First-principles data

* V₃Cr [Fm-3m]: r2SCAN volume of the unit cell (16 atoms) 202.8 Å³
* Ta₂WCN₂ [P-6m2]: r2SCAN volume of the unit cell 64.81 Å³, number of atoms in the cell 6, volume per atom 10.80 Å³
* Ti₃VMo₄Pd₄ [I4mm]: PBEsol volume of the unit cell (24 atoms) 358.0 Å³
* YMgAgCd [F-43m]: r2SCAN volume of the unit cell 351.7 Å³, number of atoms in the cell 16
* KAg₂I₃ [R3m]: HSEsol volume of the unit cell (hexagonal axes) 1335 Å³, number of atoms in the cell 36
* Ru3Pt2CuAl2 [P4/mmm]: r2SCAN volume of the unit cell (Z = 1) 110.2 Å³
* LaCuAl3 [I4mm]: optB88-vdW volume of the unit cell (Z = 2) 200.5 Å³
* LiVO₂ [P6₃/mmc]: PET-OMAD-S (machine-learned potential) volume of the unit cell 63.66 Å³, number of atoms in the cell 8
* zinc silicate-III: r2SCAN volume of the unit cell 346.4 Å³, number of formula units Z 4
* Li₂Mo₂O₅(SeO₃)₂ [Pmn2₁]: r2SCAN0 volume of the unit cell 2611 Å³, number of atoms in the cell 204, volume per atom 12.80 Å³
* CPb₃ [Pmmn]: r2SCAN volume of the unit cell 231.8 Å³, number of formula units Z 2, volume per atom 28.98 Å³
* RbBaTiNbO₆ [Imm2]: r2SCAN volume of the unit cell 268.0 Å³, number of formula units Z 2
* Ti₃MnPt₂Si₃ [Amm2]: r2SCAN volume of the unit cell 261.0 Å³, number of atoms in the cell 18
* CsAlSe2 [C2/c]: r2SCAN volume of the unit cell 557.1 Å³, number of atoms in the cell 16, volume per atom 34.82 Å³
* W₃VS₇Se [P3m1]: PBE+D3(BJ) volume of the unit cell 209.3 Å³, number of atoms in the cell 12
* Nb₂CdCl₆ [C2/m]: r2SCAN+D3(BJ)+SOC volume of the unit cell (Z = 2) 389.2 Å³, volume per atom 21.62 Å³
* Ce₂HfN₂S₂ [I4/mmm]: PBEsol volume of the unit cell (Z = 2) 245.4 Å³
* RaGaSi₅ [Pnma]: r2SCAN volume of the unit cell 597.0 Å³, number of atoms in the cell 28, volume per atom 21.32 Å³
* InZr₂Te₄ [P2/m]: r2SCAN+rVV10 volume of the unit cell 231.3 Å³, number of atoms in the cell 7
* KCa₂Mo₂O₈(OH)·H₂O [Cm]: r2SCAN volume of the unit cell 509.4 Å³, number of atoms in the cell 36
* SrCd₂YTe₄ [P2/m]: MACE-MPA-0 (machine-learned potential) volume of the unit cell (8 atoms) 262.5 Å³
* MgMnTe₂ [Cm]: PBEsol volume of the unit cell 250.7 Å³, number of formula units Z 2, volume per atom 31.34 Å³
* Tl₂Bi₂Te₃Se [Cm]: PET-OMAD-S (machine-learned potential) volume of the unit cell 516.7 Å³, number of formula units Z 2
* Sb₃Se₈ [R-3]: PBE (remark: doubtful: it relaxed to a cell whose proportions differ from the given one's by over 8%) volume of the unit cell (hexagonal axes) 959.5 Å³, number of atoms in the cell 33